Simulation summary

Crystal, Symmetry, System, Theory, Remark, Result, expt.
Cu2CdSiTe2S2, Fmm2, free holes, HSE06 with spin–orbit coupling, -, Seebeck coefficient at 600 K (doping 1e+18 per cm³) 649 μV/K; Seebeck coefficient at 600 K (doping 1e+19 per cm³) 452 μV/K; Seebeck coefficient at 600 K (doping 1e+20 per cm³) 266 μV/K; Seebeck coefficient at 600 K (doping 1e+21 per cm³) 108 μV/K, -
C5H3ClCuN2O2, Pbcm, -, r2SCAN+rVV10, -, energy above hull 200 meV/atom; cohesive energy 5.09 eV/atom; density 2.33 g/cm³, -
NbCoPt2, Pmmn, -, r2SCAN with spin–orbit coupling, -, "orbital moments (spins along b, Co) 0.059 μB; orbital moments (spins along c, Co) 0.039 μB", -
HfPd6Bi, P4/mmm, -, r²SCAN, -, states at the Fermi level per eV per atom of its element (Hf 5d) 0.38; states at the Fermi level per eV per atom of its element (Pd 4d) 0.20; states at the Fermi level per eV per atom of its element (Bi 6s) 0.021; states at the Fermi level per eV per atom of its element (Bi 6p) 0.92, -
YMnPdGe2, I-4m2, -, LDA, -, density of states within about 0.2 eV of the Fermi level 0.816 states/eV per atom; spin polarisation near the Fermi level -11.74 %; largest spin moment on one atom 2.775 μB, -
Ni7Pt5, Pmmm, -, r²SCAN, -, volume 13 Å³/atom, -
Sr2AuZnSn2, P-6m2, -, r²SCAN, -, nearest neighbours (Au–Sn) 2.67 Å; nearest neighbours (Zn–Sn) 2.67 Å; nearest neighbours (Sr–Au) 3.52 Å, -
Ca2RuSbO6, P21/c, -, r²SCAN, without LO-TO splitting, highest zone-center phonon 666 cm-1, -
HgBr2, P-3m1, -, r2SCAN+rVV10, -, energy above hull 19 meV/atom; cohesive energy 1.76 eV/atom; density 6.80 g/cm³; formation energy with spin-orbit coupling -0.514 eV/atom, "HgBr2 (Cmc21): cohesive energy 1.57 eV per atom (heats of formation), formation enthalpy -40.8 kcal/mol (single crystal, 298 K); HgBr2 (rhombic, Cmc21): density 6.109 g/cm³ (298 K)"
KMn(HSO4)(SO4)·2H2O, P1, -, r2SCAN+U, -, nearest neighbours (H–O) 0.97 Å; nearest neighbours (S–O) 1.46 Å; nearest neighbours (Mn–O) 2.14 Å; nearest neighbours (K–O) 2.70 Å, -
Au6InAl3, P21/m, -, r²SCAN, -, computed band gap with spin-orbit coupling 0.00 eV, -
AgAu2Zn, P4/mmm, -, r²SCAN, -, elastic constant (C11) 145 GPa; elastic constant (C12) 117 GPa; elastic constant (C13) 126 GPa; elastic constant (C33) 141 GPa; elastic constant (C44) 50.1 GPa; elastic constant (C66) 31.9 GPa, -